Zr6MnAu (space group Fmmm, No. 69) by DFT-r2SCAN => conventional cell volume (32 atoms) 659.8 Å³, volume per atom 20.62 Å³
silicon by DFT-PBE => conventional cell volume (8 atoms) 163.8 Å³